DFT results

| Compound | Space group | Method | Result |
|---|---|---|---|
| MgZnCdSnSe4 | I-4 | PBEsol | volume of the conventional unit cell (Z = 2) 449.9 Å³ |
| Na3Bi3ZrS8 | R-3m | PBEsol | volume of the conventional unit cell (hexagonal axes) 1097 Å³; number of formula units Z 3; volume per atom 24.37 Å³ |